Calculated properties

## YGaO₃ (C2/c, No. 15)
r2SCAN meta-GGA results
band center of the strongest IR absorption: 339 cm-1
intensity of the strongest infrared line: 687 km/mol
combined IR intensity of all vibrational modes: 3622 km/mol
highest longitudinal-optic (LO) polar mode frequency: 753 cm-1

## K₂ZnCr₄O₁₄·2H₂O (P1̄, No. 2)
r2SCAN meta-GGA results
band center of the strongest IR absorption: 750 cm-1
intensity of the strongest infrared line: 3895 km/mol
combined IR intensity of all vibrational modes: 16553 km/mol
highest longitudinal-optic (LO) polar mode frequency: 3554 cm-1